Computed values

Calculations on hexagonal W-Ru compound WRu₃ (P6₃/mmc, #194) with r2SCAN yield a cell volume (Z = 2) of 112.3 Å³ and a volume per atom of 14.04 Å³.
Calculations on LaRu4Sb12 (Im-3) with HSE06 yield a cell volume (Z = 2) of 797.0 Å³.